Calculated properties

TiVB₂ (space group P4/mmm, tetragonal) was studied in DFT-LDA, where its unit-cell volume equals 40.37 Å³ and its number of formula units Z equals 1.
Within r2SCAN+D3(BJ), C₆H₈As₂O₄ (space group P2₁/c, monoclinic) is found to have a unit cell volume (Z = 2) of 431.0 Å³.
Within PET-OMat-S (machine-learned potential), BSbGaAl₂As₅ (space group R3m, rhombohedral) is found to have a unit cell volume (hexagonal axes, Z = 3) of 701.5 Å³.
Within SevenNet-0 (machine-learned potential), Pb₂Ti₂O₅S (space group Amm2, orthorhombic) is found to have a conventional cell volume (Z = 2) of 317.6 Å³ and a volume per atom of 15.88 Å³.
NbCu (space group P4/mmm) was studied in r²SCAN, where its volume of the unit cell (2 atoms) equals 29.56 Å³.
tetragonal Sr₂FeOsO₆ was studied in r2SCAN+U, where its unit cell volume (Z = 2) equals 243.6 Å³ and its volume per atom equals 12.18 Å³.
Cd9Te7Se2 (space group Cmc21) was studied in r2SCAN+rVV10, where its conventional cell volume (72 atoms) equals 2387 Å³ and its volume per atom equals 33.15 Å³.
Ti2ZrSe2Te4 (space group P3m1) was studied in r2SCAN+rVV10, where its conventional cell volume equals 249.8 Å³, its number of formula units Z equals 1 and its volume per atom equals 27.76 Å³.
Within GGA-PBEsol, Sc₄Ga₂O (space group I4/mmm, tetragonal) is found to have a cell volume V of 252.6 Å³ and a number of atoms in the cell of 14.
ordered Sn₀.₅Si₀.₅O₂ (space group P2, monoclinic) was studied in GGA-PBEsol, where its cell volume V equals 251.8 Å³ and its number of atoms in the cell equals 18.
Within GGA-PBEsol, Li3Ti3Ir3SnSi2 (space group Imm2) is found to have a cell volume V of 329.9 Å³ and a number of formula units Z of 2.
Sc₃Sn (space group Pm3̄m, cubic) was studied in GGA-PBEsol, where its volume of the conventional unit cell (Z = 1) equals 87.65 Å³.
LiMn₄P₃ (space group I4̄m2, tetragonal) was studied in r2SCAN+rVV10, where its unit cell volume equals 287.0 Å³ and its number of atoms in the cell equals 16.
CdNaO₂ (space group P4/mmm, tetragonal) was studied in GGA-PBEsol, where its unit-cell volume (4 atoms) equals 48.45 Å³.
GaAl₂Sb₃ (space group P3m1, trigonal) was studied in PET-MAD-S 1.6 (machine-learned potential), where its unit cell volume equals 176.0 Å³ and its number of formula units Z equals 1.
Within r²SCAN, Mg2TeS (space group I-42d) is found to have a cell volume V of 442.9 Å³, a number of formula units Z of 4 and a volume per atom of 27.68 Å³.
Within WC, Al₂SbAs (space group P4̄m2, tetragonal) is found to have a cell volume V of 103.6 Å³ and a number of formula units Z of 1.
Within MACE-MPA-0 (machine-learned potential), Mn₅Ga (space group Cmmm, orthorhombic) (remark: doubtful: it relaxed to a cell whose proportions differ from the given one's by over 8%) is found to have a unit cell volume (12 atoms) of 142.0 Å³.
Within r2SCAN+rVV10, IrSbS (space group Pca2₁, orthorhombic) is found to have a conventional cell volume of 221.9 Å³ and a number of atoms in the cell of 12.
Within r²SCAN, PtPd₂Al (space group Fmmm, orthorhombic) is found to have a conventional cell volume of 469.3 Å³ and a number of formula units Z of 8.
LaTeI (space group Pmmn) was studied in r2SCAN+D4, where its conventional cell volume (6 atoms) equals 263.5 Å³.
LiHS (space group P4₁22, tetragonal) was studied in r²SCAN, where its cell volume (Z = 4) equals 188.8 Å³.
chalcopyrite ZnSnAs₂ was studied in SOGGA11, where its unit cell volume (16 atoms) equals 407.7 Å³.
Hg₄SSe₂Te (space group R3m, rhombohedral) was studied in Stillinger-Weber (force field), where its unit cell volume (hexagonal axes, 24 atoms) equals 685.8 Å³.
Within GGA-PBEsol, V5Pd (space group Cmmm) is found to have a unit cell volume of 157.8 Å³ and a number of formula units Z of 2.
Within GGA-PBEsol, Sc₇Si₁₂ (space group P6/m, hexagonal) is found to have a cell volume V of 316.3 Å³ and a number of atoms in the cell of 19.
Li₅BO₄ (space group Pbca, orthorhombic) was studied in r2SCAN+rVV10, where its unit cell volume equals 626.4 Å³, its number of formula units Z equals 8 and its volume per atom equals 7.830 Å³.
IrC₆N₆H₃ (space group P3̄1m, trigonal) was studied in PET-OMat-S (machine-learned potential), where its cell volume V (Z = 1) equals 226.4 Å³ and its volume per atom equals 14.15 Å³.
Within r2SCAN+rVV10, Cs₂Pd₄Al₃Ge₂ (space group P3̄m1, trigonal) is found to have a unit cell volume (11 atoms) of 271.9 Å³.
Within r²SCAN, BaZnGa₂Ge (space group I4̄m2, tetragonal) is found to have a cell volume of 222.0 Å³ and a number of formula units Z of 2.
BaCdSb₂ (space group P4/nmm, tetragonal) was studied in MACE-MPA-0 (machine-learned potential), where its cell volume V equals 263.6 Å³ and its number of formula units Z equals 2.
Within r2SCAN+rVV10, Ga2PN (space group P-4m2) is found to have a cell volume V (Z = 1) of 61.36 Å³.